Calculated properties

RPBE run on rock-salt NaBr [Fm-3m] finished: unit cell volume (8 atoms) = 237.4 Å³, volume per atom = 29.67 Å³
r2SCAN run on Cu7Pd2 [P-31m] finished: unit cell volume (Z = 1) = 111.6 Å³
MACE-MPA-0 (machine-learned potential) run on Y4SiO8 [C2/m] finished: unit cell volume (26 atoms) = 365.2 Å³
r2SCAN run on O4TaTi [P2/c] finished: unit cell volume = 134.8 Å³, number of atoms in the cell = 12, volume per atom = 11.23 Å³
r2SCAN run on AlGe3La2Ni4 [P-4m2] finished: unit cell volume = 171.1 Å³, number of formula units Z = 1
rVV10 run on Ga2S2Se [P-3m1] finished: unit cell volume (Z = 1) = 117.4 Å³
r2SCAN+rVV10 run on Bi3Te4 [C2/m] finished: unit cell volume (14 atoms) = 514.9 Å³
HSE06+D3 run on Li2CdSiSe4 [Pmn21] finished: unit cell volume = 361.9 Å³, number of formula units Z = 2